Computed values

| compound | symmetry | theory | remark | result |
|---|---|---|---|---|
| HfZrTi2S8 | P3m1 | rVV10 | - | volume of the conventional unit cell 255.3 Å³; number of formula units Z 1 |
| Sr2PtSbN | P4/mmm | r2SCAN+rVV10 | - | volume of the conventional unit cell (5 atoms) 121.1 Å³ |
| LiSbO2 | Pmma | PET-OMAD-S+D3(BJ) (machine-learned potential) | doubtful: it relaxed to a cell whose proportions differ from the given one's by over 8% | unit cell volume 96.53 Å³; number of atoms in the cell 8 |
| Ti2Cr2C3 | R-3m | r2SCAN | - | cell volume V (hexagonal axes) 214.6 Å³; number of formula units Z 3; volume per atom 10.22 Å³ |
| TiSe2 | P-3m1 | PBE | - | volume of the unit cell 73.05 Å³; number of formula units Z 1; volume per atom 24.35 Å³ |
| HgCdSeTe | Amm2 | PBE | - | volume of the unit cell 231.3 Å³; number of formula units Z 2 |
| Ti3Sn | Cmcm | PET-OMAD-S (machine-learned potential) | - | cell volume V 277.5 Å³; number of formula units Z 4; volume per atom 17.34 Å³ |
| Zr2SiGeO8 | I-4m2 | SCAN+rVV10 | - | volume of the conventional unit cell 271.2 Å³; number of atoms in the cell 24 |
| Rb2NiSe3 | I4/mmm | r2SCAN | - | unit cell volume (24 atoms) 807.4 Å³ |
| LaFe4Sn6 | I-42m | r2SCAN | - | unit cell volume (Z = 2) 465.1 Å³ |
| Sc2Co3Cu4 | Fmmm | r2SCAN | - | volume of the unit cell 478.9 Å³; number of atoms in the cell 36; volume per atom 13.30 Å³ |
| Mg2Pd2Ag3Au9 | C2 | PBEsol | - | unit cell volume 528.7 Å³; number of formula units Z 2 |
| Ho8Cr7TaO32 | I-42m | r2SCAN+U | - | conventional cell volume 1260 Å³; number of atoms in the cell 96 |
| vacancy-ordered double perovskite Cs2SnBr6 | - | SCAN | - | volume of the conventional unit cell 1303 Å³; number of formula units Z 4 |
| Mg7Ni5O9(OH)3F3 | P3m1 | r2SCAN+U | - | unit cell volume 285.9 Å³; number of formula units Z 1 |
| HfSn2S3Se3 | P3m1 | HSE06+D3(BJ) | - | cell volume (Z = 1) 206.4 Å³ |
| beta-SrCN2 | - | LAK | - | cell volume (hexagonal axes, Z = 3) 209.0 Å³ |
| V3RuCN3 | P3m1 | r2SCAN+rVV10 | - | volume of the unit cell 71.81 Å³; number of atoms in the cell 8 |
| Zr2Fe12P7 | P-6 | r2SCAN | - | unit cell volume (Z = 1) 246.3 Å³ |
| CaMn2As2O10 | Fddd | PBE+U | - | unit cell volume (Z = 8) 1484 Å³ |
| W2Mo | P-3m1 | r2SCAN | - | unit cell volume (Z = 1) 47.46 Å³ |
| Hf2WSb | P4/mmm | PET-OMat-S (machine-learned potential) | - | cell volume V (4 atoms) 80.30 Å³ |
| YSc2Se3Cl3 | P2/c | r2SCAN+rVV10 | - | cell volume (18 atoms) 465.1 Å³ |
| PtWSe3 | Pm | r2SCAN+rVV10 | - | unit cell volume (10 atoms) 218.7 Å³ |